First-principles data

* YSeBr (#59): r2SCAN+rVV10 mass density 4.48 g/cm³, formation energy ΔE_cp relative to the most competing phases -9 meV atom⁻¹, cohesive energy 5.02 eV/atom
* SrLaSi₃ (#63): r2SCAN meta-GGA mass density 4.31 g/cm³, formation energy ΔE_cp relative to the most competing phases 75 meV atom⁻¹, cohesive energy 4.51 eV/atom, total DOS at the Fermi energy 0.63 per eV per atom